DFT results

r2SCAN+rVV10 with HSE06 band edges predicts that Rh(001) on TiO2(001) (brookite structure) has a Φ_Bn of 0.923 eV. In the lab, Rh on TiO2 (rutile) shows a Schottky barrier for electrons of 0.6 eV (n-type, in air).
HSE06 gives an orthorhombic AlScGe(010) slab (No. 63) (4.9 Å thin film) (remark: doubtful: it includes the strain energy of another functional's geometry) a γ_surf of 1.3 J/m².
r2SCAN+rVV10 predicts that C3H3AgN2O3S (P21/c) has a second-order elastic constant C44 of 13.8 GPa, a second-order elastic constant C55 of 22.2 GPa, a second-order elastic constant C66 of 8.2 GPa, a second-order elastic constant C15 of 2.4 GPa, a second-order elastic constant C25 of 9.9 GPa and a second-order elastic constant C35 of 37.6 GPa.
r²SCAN predicts that orthorhombic Pd4Ni2As3 (No. 38) (remark: metallic, and in good metals electrons carry most of the heat) has a bulk modulus divided by modulus of rigidity of 7.00, a speed of longitudinal sound waves of 4.34 km s⁻¹, a shear wave velocity of 1.50 km s⁻¹, an average sound velocity of 1.71 km s⁻¹, a Debye temperature θ_D of 209 K and a κ_ph,min of 0.69 W/(m K).
r2SCAN+rVV10 predicts that C16H18 (C2/c) has a hole effective mass along b of 1.5 mₑ, a m_h* at 2° from [101] of 4.7 mₑ and a m_h* at 3° from [10−1] of 10 mₑ.
r²SCAN predicts that ScHf3Zn4 (Pmmm) has an orbital-resolved DOS at E_F for Sc 3d (eV⁻¹ per Sc atom) of 1.02, an orbital-resolved DOS at E_F for Hf 5d (eV⁻¹ per Hf atom) of 1.00 and an orbital-resolved DOS at E_F for Zn 3d (eV⁻¹ per Zn atom) of 0.014.
Boltzmann equation in r2SCAN gives monoclinic Mn7F16 (No. 12) (temperature: 300) a mean phonon Γ/ω at 300 K (r2SCAN BTE) of 3.98 % and a proportion of κ_L due to wave-like phonon tunnelling at 300 K (Boltzmann equation, r2SCAN) of 23.61 %.
r²SCAN predicts that cubic MnMoTaTi (No. 216) has a DOS(E_F) of 0.91 per eV per atom.